{"compound": "Hf2Pt3S7Se3", "space_group": "Cm", "method": "r2SCAN+D3(BJ)", "volume of the unit cell (Z = 2) [Å³]": 644.5}
{"compound": "ZrO2 (zirconia)", "space_group": "P4_2/nmc", "method": "DFT-PBE", "unit cell volume [Å³]": 69.55, "number of formula units Z": 2}
{"compound": "Mg2LaNi9", "space_group": "R-3m", "method": "DFT-PBE", "unit-cell volume (hexagonal axes, Z = 3) [Å³]": 491.4}
{"compound": "AgTaO3 (silver tantalate)", "space_group": "R-3c", "method": "DFT-PBE", "conventional cell volume (hexagonal axes, Z = 6) [Å³]": 374.6}
{"compound": "F6InTl", "space_group": "R-3", "method": "mBEEF", "cell volume (hexagonal axes, 24 atoms) [Å³]": 375.7, "volume per atom [Å³]": 15.65}
{"compound": "ScTiGa2O6", "space_group": "R3", "method": "SevenNet-l3i5 (machine-learned potential)", "unit cell volume (hexagonal axes) [Å³]": 323.1, "number of formula units Z": 3, "volume per atom [Å³]": 10.77}
{"compound": "Au2TaW5", "space_group": "P-4m2", "method": "EAM (force field)", "unit cell volume (Z = 1) [Å³]": 138.3}
{"compound": "CdGaPd2", "space_group": "P4/mmm", "method": "DFT-r2SCAN", "unit-cell volume [Å³]": 62.84, "number of formula units Z": 1, "volume per atom [Å³]": 15.71}
{"compound": "CSe2TaW", "space_group": "P3m1", "method": "BEEF-vdW", "volume of the conventional unit cell [Å³]": 89.40, "number of atoms in the cell": 5}
{"compound": "Ta5Ti2W", "space_group": "P-4m2", "method": "DFT-PBEsol", "volume of the conventional unit cell [Å³]": 138.4, "number of formula units Z": 1}
{"compound": "Na4O3Zn", "space_group": "Cc", "method": "DFT-r2SCAN", "unit cell volume (Z = 4) [Å³]": 469.4}
{"compound": "CuZnSi2O6", "space_group": "P3m1", "method": "MACE-MPA-0 (machine-learned potential)", "unit cell volume [Å³]": 98.56, "number of atoms in the cell": 10}
{"compound": "MoNb2P5Ta2", "space_group": "P-6m2", "method": "DFT-r2SCAN", "cell volume [Å³]": 155.9, "number of atoms in the cell": 10}
{"compound": "TiO2 (titanium dioxide)", "space_group": "P4_2/nmc", "method": "DFT-PBE", "volume of the unit cell [Å³]": 61.21, "number of atoms in the cell": 6}
{"compound": "CuSe4TaW", "space_group": "Pmn2_1", "method": "DFT-r2SCAN", "unit cell volume [Å³]": 278.7, "number of atoms in the cell": 14, "volume per atom [Å³]": 19.91}
{"compound": "IrNRe3", "space_group": "P6_3mc", "method": "DFT-r2SCAN", "volume of the conventional unit cell [Å³]": 126.2, "number of atoms in the cell": 10}
{"compound": "CdGa", "space_group": "Pnma", "method": "DFT-r2SCAN", "unit cell volume [Å³]": 168.5, "number of atoms in the cell": 8}
{"compound": "CdMnTe2", "space_group": "P3m1", "method": "DFT-PBEsol", "remark": "not the ground state", "unit cell volume [Å³]": 129.2, "number of atoms in the cell": 4}
{"compound": "HfN2OZr", "space_group": "I4mm", "method": "BEEF-vdW", "volume of the conventional unit cell [Å³]": 177.8, "number of atoms in the cell": 10, "volume per atom [Å³]": 17.78}
{"compound": "As4BGaRb6", "space_group": "C2", "method": "DFT-PBEsol", "conventional cell volume (24 atoms) [Å³]": 883.4}
{"compound": "AlMgO4Sc", "space_group": "R3m", "method": "DFT-PBEsol", "unit cell volume (hexagonal axes) [Å³]": 237.0, "number of atoms in the cell": 21}
{"compound": "ordered Sn0.5Ge1.5C", "space_group": "Cm", "method": "HSE12s", "unit cell volume [Å³]": 194.3, "number of atoms in the cell": 12}
{"compound": "grossular (Al2Ca3O12Si3)", "method": "MS2", "cell volume V [Å³]": 1658, "number of formula units Z": 8, "volume per atom [Å³]": 10.36}
{"compound": "BiSeBr", "space_group": "Pnma", "method": "vdW-DF3-opt2", "cell volume (12 atoms) [Å³]": 354.2}